Computed values

[PET-MAD-S 1.6 (machine-learned potential)] HgMg4Se5 [R-3m, rhombohedral]: unit cell volume (hexagonal axes) = 639.8 Å³, number of formula units Z = 3
[optPBE-vdW] Mg2Zr2Sc [I4/mmm]: unit cell volume = 228.0 Å³, number of atoms in the cell = 10